First-principles data

Compound  Symmetry  experimental value  Functional  Remark  Computed band gap [eV]
orthorhombic KNd2CuS4  Cmcm, No. 63  -  hybrid DFT (HSE06)  4f levels left out  1.78
orthorhombic perovskite LaCrO3  -  optical gap = 3.4 eV (orthorhombic, optical measurement)  hybrid DFT (HSE06)  -  4.41